Formula; Symmetry; Case; Theory; Remark; Surface energy per unit area [J/m2]
anticotunnite lithium oxide(010) slab; -; slab thickness = 4.6 Å; r2SCAN+rVV10; doubtful: it includes the strain energy of another functional's geometry; 1.07
B33 PtHf(010) slab; Cmcm, No. 63; outermost layer Hf, subsurface Pt; DFT (r2SCAN); -; 1.85
ThHo2(01-15) slab; R-3m, No. 166; -; DFT (r2SCAN); -; 1.16
SnTi2O6(10-11) slab; P-31m, No. 162; -; DFT (r2SCAN); -; 0.95
InMoO4(010) slab; Cmmm, No. 65; slab thickness = 6.8 Å; hybrid DFT (HSE06); doubtful: it includes the strain energy of another functional's geometry; 0.66
PdScHo(210) slab; Pnma, No. 62; -; DFT (r2SCAN); -; 1.25
TaAg2KSe4(140) slab; Ama2, No. 40; -; r2SCAN+rVV10; -; 0.23
CaMoO4; I41/amd; (310) surface; DFT (r2SCAN); -; 0.51
Al2CuAgS4(102) slab; I-4, No. 82; -; r2SCAN+rVV10; -; 0.79
RuW4V5(110) slab; P4/mmm, No. 123; slab thickness = 8.6 Å; SevenNet-0 (machine-learned potential); -; 3.13
Rh3Ca(001) slab; C2/m, No. 12; -; DFT (r2SCAN); -; 1.56
AlGaCu2O4(11-1) slab; P2/m, No. 10; -; DFT (r2SCAN); -; 0.95
Bi2SnZn(101) slab; I-42d, No. 122; outermost layer half a layer of Bi, subsurface Zn; r2SCAN+rVV10; -; 0.57
cobalt ditelluride(0001) slab; P-3m1, No. 164; outermost layer Te, subsurface Co; r2SCAN+rVV10; -; 0.35
Na3GdI2Br4; C2; (110) surface; DFT (r2SCAN); -; 0.15
MgAl2C4N8(02-21) slab; R-3m, No. 166; -; r2SCAN+rVV10; -; 0.73